First-principles data

## CaBiO(CO3)F (Pcca)
r2SCAN results
energy above hull: 0.0 meV/atom
cohesive energy: 5.32 eV/atom
density: 5.86 g/cm³
formation energy with spin-orbit coupling: -2.227 eV/atom
measured: CaBiO(CO3)F (kettnerite): density = 5.8 g/cm³

## Fr3BiF6 (P21/c)
r2SCAN results
energy above hull: 0.0 meV/atom
density: 6.31 g/cm³
formation energy with spin-orbit coupling: -2.719 eV/atom

## C4HN7O3 (P21/c)
r²SCAN+rVV10 results
energy above hull: 774 meV/atom
cohesive energy: 4.73 eV/atom
density: 1.80 g/cm³

## BeAs2 (P21/c)
r2SCAN results
energy above hull: 0.0 meV/atom
cohesive energy: 3.42 eV/atom
density: 4.56 g/cm³

## C4S3Cl4 (P-1)
r²SCAN+rVV10 results
energy above hull: 218 meV/atom
cohesive energy: 4.08 eV/atom
density: 2.12 g/cm³

## C8H6Cu2I2N2 (P21/c)
r²SCAN+rVV10 results
energy above hull: 208 meV/atom
cohesive energy: 4.85 eV/atom
density: 3.30 g/cm³
formation energy with spin-orbit coupling: -0.024 eV/atom

## KMgGaF6 (Imma)
r2SCAN results
energy above hull: 19 meV/atom
cohesive energy: 4.46 eV/atom
density: 3.15 g/cm³

## Ho2ReO5 (I4/m)
r2SCAN results
remark: 4f levels left out
energy above hull: 19 meV/atom
density: 9.63 g/cm³
formation energy with spin-orbit coupling: -3.091 eV/atom

## C14H16CdN2O6 (P21/c)
r²SCAN+rVV10 results
energy above hull: 144 meV/atom
cohesive energy: 4.86 eV/atom
density: 1.92 g/cm³

## Co3Cr(PO4)4 (Pm)
r²SCAN+U results
energy above hull: 46 meV/atom
density: 3.82 g/cm³

## C10H12CuN4O6S2 (P-1)
r²SCAN+rVV10 results
energy above hull: 211 meV/atom
cohesive energy: 4.73 eV/atom
density: 1.94 g/cm³

## PrCoGe (P4/nmm)
r2SCAN results
energy above hull: 35 meV/atom
density: 7.34 g/cm³
net moment without 4f moments: 0.00 μB per formula unit